crystal & symmetry & functional & cell volume V (40 atoms) [Å³] \\
\hline
monoclinic Th(SO$_{4}$)(TeO$_{3}$) & P2$_{1}$/c, no. 14 & r2SCAN+rVV10 & 547.2 \\